Computed values

TaW₄Co₄ (space group I4/mmm), on the lattice of TaW4Mo4 by r2SCAN -> incompressibility 128 GPa
(011̄8) LaYMg₆ surface (space group R3̄m) by r2SCAN (remark: on (01−18), nearest to Mg) -> r2SCAN dissociative adsorption energy of H₂ (adjacent fragments) -1.26 eV
YCrO3 (space group C2/c) by r2SCAN+U -> net spin moment 0.0 μB/atom
V3CrCo12 (space group P4/mmm) by r2SCAN -> heat of formation 0.0 eV/atom
Ni₂SnSb (space group Pmmn) by r2SCAN -> incompressibility 128 GPa
Pt₂Te₃ (space group R3̄m) by PBEsol + spin-orbit coupling -> phonon energy ħω below which 50% of the resistivity ρ(77 K) arises 10 meV
a-Pr₀.₅Zr₀.₅O₁.₀₇N₀.₄₆/4H-SiC interface by r2SCAN with hybrid band edges (remark: a learned potential made the glass; 4f levels left out) -> valence band offset of the semiconductor with respect to the insulator 0.676 eV
Mo2FeB2 (space group P4/mbm), (201) surface by RPBE -> RPBE-calculated hydrogen adsorption energy ΔE_H* -0.68 eV, OH adsorption energy using the revised PBE functional of Hammer, Hansen and Nørskov -0.684 eV, DFT-RPBE adsorption energy of atomic hydrogen minus that of OH 0.01 eV
Zn₂OS (space group I4̄2d), N_O center by r2SCAN with HSE06 band edges -> trap level E_t − E_v (0/1−) 1.02 eV, trap depth E_c − E_t (0/1−) 1.54 eV
GdRuSi (space group P4/nmm) by r2SCAN -> net spin moment 2.6 μB/atom [measured: saturation moment per atom 2.3 μB (CeFeSi type, 4 K, approximate, field-oriented free powder, magnetometry)]
Ti(SeO₃)₂ (space group R3) by r2SCAN+rVV10 shifted to the HSE06 gap -> refractive index n (λ → ∞) 2.03, ε_∞ 4.13, refractive index at a wavelength of 589 nm 2.10, birefringence Δn at long wavelengths 0.189, birefringence value (Δn) at λ = 589 nm 0.209, constringence 21
Mg₃Cd₂HgS₆ (space group P3m1) by r2SCAN -> lowest Γ-point phonon frequency excluding acoustic modes (imaginary reported as negative) 24.21 cm^-1, lattice thermal conductivity at 300 K, averaged over x, y and z 5.040 W/mK, phonon thermal conductivity perpendicular to the c-axis at 300 K 6.894 W/mK, mean phonon thermal conductivity κ_ph at 300 K, excluding phonon-isotope scattering 5.222 W/mK
(1 1 0) Mg₃PtAu₂ surface (space group P4/mmm), 11.2 Å film by r2SCAN (remark: doubtful) -> DOS near E_F (about ±0.2 eV) 0.329 states/eV per atom
Rh₃SnH (space group Pm3̄m) by r2SCAN -> 1s orbital population per H atom (occupied states) 1.1, barycentre of the filled part of the H 1s band referenced to the Fermi energy -7.57 eV
Tl(NO₃)₂ (space group P1) by r2SCAN -> CBM effective mass 3.10 m_0
Rb2ScInTe4 (space group I-42m) by r2SCAN+rVV10 -> heat of formation -1.1 eV/atom
Ti₃Sn₂O₁₀ (space group Cmm2), holes by r2SCAN + spin-orbit coupling -> peak thermoelectric power factor per relaxation time at 300 K 4.6 ×10¹⁰ W/(m K² s), peak thermoelectric power factor per relaxation time at 600 K 12 ×10¹⁰ W/(m K² s), peak thermoelectric power factor per relaxation time at 900 K 18 ×10¹⁰ W/(m K² s)
Au₈Al₂Ge (space group C2/m) by r2SCAN -> mean Bader basin volume V_Bader of Au 20.3 Å³, mean Bader basin volume V_Bader of Al 6.2 Å³, mean Bader basin volume V_Bader of Ge 15.4 Å³
K₃In(IO₃)₆ (space group P1̄) by r2SCAN -> incompressibility 30 GPa
(1 0 0) WCr₅ surface (space group C2/m), 8.6 Å film by PBEsol -> surface energy per unit area 3.7 J m-2
ZrP2S6 (space group P42/m), holes by HSE06 + spin-orbit coupling -> thermopower at 600 K for a doping level of 1e+18 cm⁻³ 689 μV/K, thermopower at 600 K for a doping level of 1e+19 cm⁻³ 491 μV/K, thermopower at 600 K for a doping level of 1e+20 cm⁻³ 294 μV/K, thermopower at 600 K for a doping level of 1e+21 cm⁻³ 108 μV/K
Li₆FeV₃(PO₄)₆ (space group P1) by r2SCAN+U -> magnetic moment at the Fe site -4.04 μ_B
CeAg₂UO₂Te₂ (space group P4mm) by r2SCAN -> magnetisation μ_0M 0.27 T
Hf₂NbNi₆Ga₃ (space group Immm) by r2SCAN -> DOS near E_F (about ±0.4 eV) 0.637 states/eV per atom, ω_max(Γ) of the simulation cell 232.9 cm^-1
CaPdIn₃ (space group Pnma) by r2SCAN -> absolute value of eQV_zz/h at the palladium nucleus 13.8 MHz, maximum palladium nuclear quadrupole resonance (NQR) frequency 4.09 MHz
AgCu₂Ti (space group I4̄m2) by OFR2 -> DOS near E_F (about ±0.2 eV) 0.822 states/eV per atom, average Fermi velocity 2.866 10⁵ m/s
YPd₂ (space group Cmcm) by r2SCAN -> volume-specific absorption cross-section σ_abs/V of a small sphere in H₂O (400–700 nm) 16 μm²/μm³, volume-specific absorption cross-section σ_abs/V of a small sphere in H₂O (700–1350 nm) 7.3 μm²/μm³
Si, nearest-neighbor Al_Si–Naᵢ pair by r2SCAN -> binding energy of the complex ((Al_Si-Naᵢ)⁰ formed from Al_Si¹⁻ + Naᵢ¹⁺, energy released on pairing) 0.60 eV
a-Ti₁₅.₇Nb₁₀.₈Ta₄.₃O₆₉.₂ by r2SCAN+rVV10 (remark: a learned potential made the glass; this method failed its lab check; its conductivities tend to be low) -> κ at 300 K in the Allen-Feldman model 0.893 W/mK, thermal diffusivity κ/(ρc) at 300 K 0.374 mm²/s
pyrochlore Y2Ge2O7 (space group Fd-3m) by r2SCAN -> band center of the strongest IR absorption 402 cm^-1, intensity of the strongest infrared line 5324 km/mol, total infrared intensity 9381 km/mol, frequency of the highest polar LO mode 711 cm^-1
MnInF₃ (space group P1̄) by r2SCAN+U+rVV10 -> C24 -14.8 GPa, C25 2.1 GPa, C26 1.4 GPa, C34 -5.5 GPa, C35 -1.1 GPa, C36 -0.1 GPa
MgFeRhO₄ (space group P4₁22) by r2SCAN+U -> Pugh ratio (K/G) 2.72, v_l 7.25 km s⁻¹, transverse acoustic velocity 3.60 km s⁻¹, average elastic wave velocity v_m 4.04 km s⁻¹, Debye temperature 547 K, minimum lattice thermal conductivity 1.7 W/mK